With r²SCAN, we obtain for the L12 MnNi3(111) surface (MnNi3 termination above MnNi3) an outward relaxation of surface Mn atoms relative to the slab center of 0.07 Å and an outward relaxation of surface Ni atoms relative to the slab center of -0.06 Å.
Calculations on the K3Os(SO2)(CN)4·H2O(010) surface (space group P-1) (H termination above OH (out of ONH), N (out of ONH) and KC) with r2SCAN+rVV10 yield an outward relaxation of surface H atoms relative to the slab center of -0.45 Å.
With r2SCAN+U+rVV10, we obtain for the Br3 Cs1 Ni1(10-10) surface (space group P63/mmc) (Cs termination above Br) an outward relaxation of surface Cs atoms relative to the slab center of -0.23 Å.
Calculations on the As1 K1 Zn1(11-20) surface (space group P63/mmc) (As1 K1 Zn1 termination above As1 K1 Zn1) with r2SCAN+rVV10 yield an outward relaxation of surface K atoms relative to the slab center of 0.27 Å, an outward relaxation of surface Zn atoms relative to the slab center of -0.54 Å and an outward relaxation of surface As atoms relative to the slab center of 0.18 Å.